Simulation summary

Al3AsGaP3 (Pmm2, orthorhombic)
functional: r²SCAN
lowest optical phonon at the zone centre (negative if imaginary): 95.08 cm⁻¹
mean linear thermal expansion coefficient at 300 K: 3.892 10⁻⁶/K
mean Grüneisen parameter at 300 K: 0.604
heat capacity at constant pressure at 300 K: 169.44 J/(mol K)
entropy at 298.15 K: 185.12 J/(mol K)

AlB2Mn2 MAB phase (Cmmm, orthorhombic), -2.4% (100) biaxial strain
functional: PBEsol+DMFT
electronic heat capacity coefficient γ: 13.395 mJ/(mol K²)